Calculated properties

Task: estimate the HSE06 result for RhSbO4 (space group P21/c).
Answer: cell volume V (12 atoms) 132.5 Å³

Q: What does TM give for RuPt3Al4 (space group P4/mmm)?
A: The unit cell volume is 111.2 Å³ and the number of atoms in the cell is 8.

Task: estimate the PBEsol result for tetragonal PbTiO3 (space group P4mm).
Answer: unit cell volume (5 atoms) 63.54 Å³

Task: estimate the PET-MAD-S 1.6 (machine-learned potential) result for In2Ga2PSb3 (space group P3m1).
Answer: unit cell volume 236.0 Å³ and number of formula units Z 1

Q: What does PBEsol give for SrTaO3 (space group I4/mcm)?
A: The cell volume V is 259.6 Å³ and the number of formula units Z is 4.

Q: What does PET-OMat-S (machine-learned potential) give for CdZnTe2 (space group R-3m)?
A: The unit-cell volume (hexagonal axes) is 317.5 Å³, the number of formula units Z is 3 and the volume per atom is 26.46 Å³.

Q: What does r2SCAN give for MgCr2Se4 (space group Fd-3m)?
A: The conventional cell volume is 1231 Å³ and the number of atoms in the cell is 56.

Task: estimate the PET-OMAD-S (machine-learned potential) result for Sc3Ru2Rh (space group P-3m1).
Answer: unit cell volume (Z = 1) 95.44 Å³

Task: estimate the HSE06+D3(BJ) result for GaBiIn2S6 (space group Cm).
Answer: volume of the unit cell (20 atoms) 458.7 Å³

Q: What does LDA give for Ba3P (space group C2/m)?
A: The volume of the unit cell is 763.5 Å³, the number of atoms in the cell is 16 and the volume per atom is 47.72 Å³.

Task: estimate the PET-OMat-S (machine-learned potential) result for ScPdPtZn (space group F-43m).
Answer: volume of the unit cell 259.7 Å³, number of atoms in the cell 16 and volume per atom 16.23 Å³

Q: What does r²SCAN+rVV10 give for Tl4Te2Se5 (space group Cm)?
A: The unit cell volume (22 atoms) is 690.4 Å³.

Q: What does PET-MAD-S 1.6 (machine-learned potential) give for TlNbSn2 (space group P63mc)?
A: The cell volume is 189.6 Å³, the number of formula units Z is 2 and the volume per atom is 23.70 Å³.

Task: estimate the r2SCAN result for Sr5Pd2Zn5 (space group C2/m).
Answer: unit cell volume (Z = 2) 659.8 Å³

Task: estimate the r²SCAN+rVV10 result for zero-dimensional perovskite Cs4SnBr6.
Answer: cell volume (hexagonal axes, 66 atoms) 2737 Å³

Q: What does r2SCAN give for Tl2SbTe (space group Fm-3m)?
A: The cell volume is 484.5 Å³, the number of atoms in the cell is 16 and the volume per atom is 30.28 Å³.